Task: estimate the r²SCAN result for SnTi2 (I4/mmm, #139).
Answer: ΔE_hull 45 meV per atom, cohesive energy per atom 4.55 eV atom⁻¹, density of states at the Fermi energy 0.73 per eV per atom, bare Sommerfeld coefficient 5.13 mJ/(mol K²), density 6.47 g cm⁻³ and ΔHf (incl. SOC) -0.338 eV atom⁻¹

Q: What does r²SCAN give for Cu2MgY2 (P4/mbm, #127)?
A: The ΔE_hull is 0.0 meV per atom, the cohesive energy per atom is 3.78 eV atom⁻¹, the density of states at the Fermi energy is 1.07 per eV per atom, the bare Sommerfeld coefficient is 12.60 mJ/(mol K²) and the density is 5.07 g cm⁻³.

Task: estimate the r²SCAN result for Al4Au3Eu2Si2 (Cmmm, #65).
Answer: ΔE_hull 0.0 meV per atom, cohesive energy per atom 4.16 eV atom⁻¹, density of states at the Fermi energy 0.50 per eV per atom, bare Sommerfeld coefficient 13.1 mJ/(mol K²), density 8.02 g cm⁻³ and ΔHf (incl. SOC) -0.707 eV atom⁻¹

Task: estimate the PBEsol+DMFT result for MnFe2Co2 (C2/m).
Answer: Sommerfeld coefficient γ 39.960 mJ/(mol K²)